First-principles data

With r2SCAN, we obtain for F and In on each other's sites in InF3 (space group R-3c) (charge: 0) (remark: ends as another defect, in which an exchanged atom lies far from the site that it was given) a formation energy of a close antisite pair of 10.46 eV.